Compound  Space group  Theory  Remark  B0 [GPa]  measured
LuBiO₄  No. 15  r2SCAN meta-GGA  -  149  -
ZnInAsTe  No. 160  DFT (PBEsol)  -  53  -
Zr₈Si₇Te₉  No. 115  r2SCAN+rVV10  -  52  -
Rb₃LaBi₂S₆  No. 12  r2SCAN+rVV10  -  44  -
Sc₃CuIn₂  No. 123  r2SCAN meta-GGA  -  79  -
MoSiP2S  P3m1  r2SCAN+rVV10  -  57  -
CuMn₂InSe₄  No. 121  r2SCAN+rVV10  -  59  -
CoV(PO4)2  P21/m  r2SCAN+U  -  62  -
HfCuSi  No. 62  r2SCAN meta-GGA  -  165  -
Ti₂NbSn  No. 123  PET-OMat-S (machine-learned potential)  -  117  -
MnZn₄Cd₂  No. 139  HSE06 hybrid DFT  not the ground state  53  -
La₅GaAl₂  No. 140  r2SCAN meta-GGA  -  42  -
NiPt₂Cu₅  No. 47  EAM (force field)  doubtful: it relaxed to a cell whose proportions differ from the given one's by over 8%  169  -
nevskite (bismuth monoselenide)  -  DFT-LDA  -  47  -
CaCrAl₁₁  No. 12  r2SCAN meta-GGA  -  79  -
HfTa₂Te₂  No. 107  r2SCAN+rVV10  -  64  -
Nb₅AlSb₃  No. 193  r2SCAN meta-GGA  -  157  -
La₄Cu  No. 87  r2SCAN meta-GGA  -  30  -
AlB2-type MgB2  P6/mmm  vdW-DF-cx  -  146  bulk modulus 151 GPa
Zn3SeS2  Cc  r2SCAN meta-GGA  -  74  -
CaTaIr2Al  I-4m2  PET-OMat-S (machine-learned potential)  -  135  -
Y₄ScAg₅  No. 123  r2SCAN meta-GGA  -  75  -
KP  P212121  r2SCAN+rVV10  -  23  -
Cr₃Ni₁₂Ga  No. 123  r2SCAN meta-GGA  -  196  -